With r²SCAN, we obtain for IrNi₉Cr₂ (P-1) an energy above hull of 63 meV/atom, a cohesive energy of 4.64 eV/atom, a states at Fermi level of 1.17 per eV per atom, an unenhanced Sommerfeld coefficient of 33.2 mJ/(mol K²), a density of 10.16 g/cm³ and a formation energy with spin-orbit coupling of 0.019 eV/atom.
With r²SCAN, we obtain for Nb2Pd8As (Immm) an energy above hull of 87 meV/atom, a cohesive energy of 4.76 eV/atom, a states at Fermi level of 0.47 per eV per atom, an unenhanced Sommerfeld coefficient of 12.2 mJ/(mol K²) and a density of 10.61 g/cm³.
Calculations on CaCu4Au (F-43m) with r²SCAN yield an energy above hull of 77 meV/atom, a cohesive energy of 3.72 eV/atom, a states at Fermi level of 0.45 per eV per atom, an unenhanced Sommerfeld coefficient of 6.36 mJ/(mol K²), a density of 9.18 g/cm³ and a formation energy with spin-orbit coupling of -0.210 eV/atom.
With r²SCAN, we obtain for Rh₂Hf₂Sc (Cmcm) an energy above hull of 57 meV/atom, a cohesive energy of 6.28 eV/atom, a states at Fermi level of 0.63 per eV per atom, an unenhanced Sommerfeld coefficient of 7.40 mJ/(mol K²), a density of 11.19 g/cm³ and a formation energy with spin-orbit coupling of -0.761 eV/atom.
Calculations on Al₉Cu₄Y₁₁ (Cmmm) with r²SCAN yield an energy above hull of 28 meV/atom, a cohesive energy of 4.30 eV/atom, a states at Fermi level of 0.62 per eV per atom, an unenhanced Sommerfeld coefficient of 35.3 mJ/(mol K²) and a density of 4.63 g/cm³.
With r2SCAN+rVV10, we obtain for Ni₁₁Ge₂Se₄ (P4mm) an energy above hull of 24 meV/atom, a cohesive energy of 4.58 eV/atom, a states at Fermi level of 0.45 per eV per atom, an unenhanced Sommerfeld coefficient of 18.0 mJ/(mol K²) and a density of 7.96 g/cm³.
With r²SCAN, we obtain for Ni₄Zr₃Si₄ (Immm) an energy above hull of 0.0 meV/atom, a cohesive energy of 5.85 eV/atom, a states at Fermi level of 0.20 per eV per atom, an unenhanced Sommerfeld coefficient of 5.2 mJ/(mol K²) and a density of 6.62 g/cm³.
With r²SCAN, we obtain for Zn₉Au₂Zr₃ (Immm) an energy above hull of 25 meV/atom, a cohesive energy of 2.98 eV/atom, a states at Fermi level of 0.41 per eV per atom, an unenhanced Sommerfeld coefficient of 13.6 mJ/(mol K²), a density of 9.14 g/cm³ and a formation energy with spin-orbit coupling of -0.338 eV/atom.
With r2SCAN+rVV10, we obtain for SnPu₂KBr₈ (P2/m) an energy above hull of 119 meV/atom, a cohesive energy of 3.59 eV/atom, a states at Fermi level of 0.46 per eV per atom, an unenhanced Sommerfeld coefficient of 13.1 mJ/(mol K²), a density of 4.96 g/cm³ and a formation energy with spin-orbit coupling of -1.578 eV/atom.
Calculations on RuCrV (Amm2) with r²SCAN yield an energy above hull of 57 meV/atom, a cohesive energy of 4.98 eV/atom, a states at Fermi level of 0.68 per eV per atom, an unenhanced Sommerfeld coefficient of 4.80 mJ/(mol K²) and a density of 8.56 g/cm³.
With r2SCAN+rVV10, we obtain for CaLa4Bi5 (Immm) an energy above hull of 47 meV/atom, a cohesive energy of 4.37 eV/atom, a states at Fermi level of 0.45 per eV per atom, an unenhanced Sommerfeld coefficient of 10.5 mJ/(mol K²), a density of 7.57 g/cm³ and a formation energy with spin-orbit coupling of -1.201 eV/atom.
Calculations on Nb₂₅Ba₄O₄₀ (P2/m) with r²SCAN yield an energy above hull of 24 meV/atom, a cohesive energy of 6.78 eV/atom, a states at Fermi level of 0.17 per eV per atom, an unenhanced Sommerfeld coefficient of 28.3 mJ/(mol K²) and a density of 6.48 g/cm³.
With r²SCAN, we obtain for Ag₃P₂O₈ (P-1) an energy above hull of 24 meV/atom, a cohesive energy of 4.30 eV/atom, a states at Fermi level of 0.09 per eV per atom, an unenhanced Sommerfeld coefficient of 2.9 mJ/(mol K²) and a density of 5.00 g/cm³.
With r²SCAN, we obtain for CoSc₅ (C2/m) an energy above hull of 36 meV/atom, a cohesive energy of 4.21 eV/atom, a states at Fermi level of 0.77 per eV per atom, an unenhanced Sommerfeld coefficient of 10.86 mJ/(mol K²) and a density of 3.59 g/cm³.
Calculations on Au₅NiMg₆ (Cmmm) with r²SCAN yield an energy above hull of 31 meV/atom, a cohesive energy of 3.18 eV/atom, a states at Fermi level of 0.30 per eV per atom, an unenhanced Sommerfeld coefficient of 8.6 mJ/(mol K²), a density of 9.75 g/cm³ and a formation energy with spin-orbit coupling of -0.522 eV/atom.
With r²SCAN, we obtain for MgCu5 (C2/m) an energy above hull of 50 meV/atom, a cohesive energy of 3.54 eV/atom, a states at Fermi level of 0.29 per eV per atom, an unenhanced Sommerfeld coefficient of 4.08 mJ/(mol K²) and a density of 7.63 g/cm³.
With r²SCAN, we obtain for Fe₂LaSi₂ (I4/mmm) an energy above hull of 26 meV/atom, a cohesive energy of 5.00 eV/atom, a states at Fermi level of 0.53 per eV per atom, an unenhanced Sommerfeld coefficient of 6.30 mJ/(mol K²) and a density of 5.94 g/cm³.
With r²SCAN, we obtain for Sc2ZnAl (Fm-3m) an energy above hull of 0.0 meV/atom, a cohesive energy of 3.73 eV/atom, a states at Fermi level of 0.60 per eV per atom, an unenhanced Sommerfeld coefficient of 5.64 mJ/(mol K²) and a density of 4.00 g/cm³.
Calculations on Co₅LaSi₃ (Cmcm) with r²SCAN yield an energy above hull of 20 meV/atom, a cohesive energy of 5.08 eV/atom, a states at Fermi level of 0.40 per eV per atom, an unenhanced Sommerfeld coefficient of 8.37 mJ/(mol K²) and a density of 6.80 g/cm³.
Calculations on Ru₄Ti₃Ge (Pmmm) with r²SCAN yield an energy above hull of 47 meV/atom, a cohesive energy of 6.14 eV/atom, a states at Fermi level of 0.14 per eV per atom, an unenhanced Sommerfeld coefficient of 2.64 mJ/(mol K²) and a density of 9.11 g/cm³.
Calculations on Co₂FeMnP₂ (Pmc2₁) with r²SCAN yield an energy above hull of 53 meV/atom, a cohesive energy of 4.50 eV/atom, a states at Fermi level of 0.19 per eV per atom, an unenhanced Sommerfeld coefficient of 2.64 mJ/(mol K²) and a density of 7.27 g/cm³.
With r²SCAN, we obtain for SnZn₂Ir₄Ti (P4/mmm) an energy above hull of 60 meV/atom, a cohesive energy of 5.41 eV/atom, a states at Fermi level of 0.24 per eV per atom, an unenhanced Sommerfeld coefficient of 4.48 mJ/(mol K²), a density of 15.09 g/cm³ and a formation energy with spin-orbit coupling of -0.458 eV/atom.
Calculations on Zn₂Ag₁₅Sr₂ (R-3m) with r²SCAN yield an energy above hull of 43 meV/atom, a cohesive energy of 2.70 eV/atom, a states at Fermi level of 0.33 per eV per atom, an unenhanced Sommerfeld coefficient of 14.8 mJ/(mol K²) and a density of 8.46 g/cm³.
With r²SCAN, we obtain for ZrMoZn4 (F-43m) an energy above hull of 6 meV/atom, a cohesive energy of 3.10 eV/atom, a states at Fermi level of 0.38 per eV per atom, an unenhanced Sommerfeld coefficient of 5.34 mJ/(mol K²) and a density of 8.31 g/cm³.
Calculations on GaNb₅Ge₂ (I4/mcm) with r²SCAN yield an energy above hull of 0.0 meV/atom, a cohesive energy of 5.87 eV/atom, a states at Fermi level of 0.61 per eV per atom, an unenhanced Sommerfeld coefficient of 11.60 mJ/(mol K²) and a density of 8.45 g/cm³.
With r²SCAN, we obtain for CuPd₂Hf (Pmmn) an energy above hull of 32 meV/atom, a cohesive energy of 5.24 eV/atom, a states at Fermi level of 0.39 per eV per atom, an unenhanced Sommerfeld coefficient of 3.68 mJ/(mol K²), a density of 12.35 g/cm³ and a formation energy with spin-orbit coupling of -0.631 eV/atom.
With r²SCAN, we obtain for In₈Rh₄Ca (I4/mmm) an energy above hull of 57 meV/atom, a cohesive energy of 3.76 eV/atom, a states at Fermi level of 0.48 per eV per atom, an unenhanced Sommerfeld coefficient of 14.7 mJ/(mol K²) and a density of 8.86 g/cm³.
Calculations on Ga₂AuMg₃YGd₂ (Amm2) with r²SCAN yield an energy above hull of 0.0 meV/atom, a cohesive energy of 3.56 eV/atom, a states at Fermi level of 0.38 per eV per atom, an unenhanced Sommerfeld coefficient of 8.01 mJ/(mol K²), a density of 6.58 g/cm³ and a formation energy with spin-orbit coupling of -0.637 eV/atom.
Calculations on RuNi₃Y₂Ge₄ (P-4m2) with r²SCAN yield an energy above hull of 0.0 meV/atom, a cohesive energy of 5.12 eV/atom, a states at Fermi level of 0.34 per eV per atom, an unenhanced Sommerfeld coefficient of 8.1 mJ/(mol K²) and a density of 7.69 g/cm³.
Calculations on Ba8Pd5Pt (I-4) with r²SCAN yield an energy above hull of 27 meV/atom, a cohesive energy of 3.60 eV/atom, a states at Fermi level of 0.42 per eV per atom, an unenhanced Sommerfeld coefficient of 13.9 mJ/(mol K²), a density of 6.47 g/cm³ and a formation energy with spin-orbit coupling of -0.547 eV/atom.
Calculations on IrMg₂Si₂ (P4/mbm) with r²SCAN yield an energy above hull of 9 meV/atom, a cohesive energy of 4.48 eV/atom, a states at Fermi level of 0.13 per eV per atom, an unenhanced Sommerfeld coefficient of 1.60 mJ/(mol K²), a density of 6.14 g/cm³ and a formation energy with spin-orbit coupling of -0.499 eV/atom.
Calculations on Au₂Pd₃Mg (Cmmm) with r²SCAN yield an energy above hull of 44 meV/atom, a cohesive energy of 3.85 eV/atom, a states at Fermi level of 0.25 per eV per atom, an unenhanced Sommerfeld coefficient of 3.54 mJ/(mol K²), a density of 12.78 g/cm³ and a formation energy with spin-orbit coupling of -0.373 eV/atom.